DFT results

With r²SCAN, we obtain for ZnOs2U2 (Immm) a C_abs/V of a small sphere in water (400–700 nm) of 9.9 μm²/μm³ and a C_abs/V of a small sphere in water (700–1350 nm) of 3.8 μm²/μm³.
Calculations on Sr2SnGe (Amm2) with r²SCAN yield a C_abs/V of a small sphere in water (400–700 nm) of 9.9 μm²/μm³ and a C_abs/V of a small sphere in water (700–1350 nm) of 5.4 μm²/μm³.
With r²SCAN, we obtain for KPb2 (P63/mmc) a C_abs/V of a small sphere in water (400–700 nm) of 26 μm²/μm³ and a C_abs/V of a small sphere in water (700–1350 nm) of 4.2 μm²/μm³.
Calculations on ZnPdCa2 (P21/m) with r²SCAN yield a C_abs/V of a small sphere in water (400–700 nm) of 38 μm²/μm³ and a C_abs/V of a small sphere in water (700–1350 nm) of 6.6 μm²/μm³.
Calculations on BaPt2InSn (P21/m) with r²SCAN yield a C_abs/V of a small sphere in water (400–700 nm) of 27 μm²/μm³ and a C_abs/V of a small sphere in water (700–1350 nm) of 5.3 μm²/μm³.
With r²SCAN, we obtain for Ti4CAs2P (P-3m1) a C_abs/V of a small sphere in water (400–700 nm) of 14 μm²/μm³ and a C_abs/V of a small sphere in water (700–1350 nm) of 5.0 μm²/μm³.
Calculations on Fe3MnZr4 (P4/mmm) with r²SCAN yield a C_abs/V of a small sphere in water (400–700 nm) of 14 μm²/μm³ and a C_abs/V of a small sphere in water (700–1350 nm) of 6.6 μm²/μm³.
With r²SCAN, we obtain for Ti2V5Mo4 (C2/m) a C_abs/V of a small sphere in water (400–700 nm) of 11 μm²/μm³ and a C_abs/V of a small sphere in water (700–1350 nm) of 4.0 μm²/μm³.